Simulation summary

formula  space group  theory  result
AgGaGeSe4  #82  r2SCAN + spin-orbit coupling  undoped carriers of each sign (900 K) 4.3e+15 per cm³
ScV(PO4)2  #12  r2SCAN+U  highest phonon frequency 1178 cm-1; highest longitudinal phonon frequency at gamma 1178 cm-1; mean phonon frequency 502 cm-1; Debye temperature of the mean phonon frequency 963 K; widest phonon gap 192 cm-1; zero point energy 93.4 meV/atom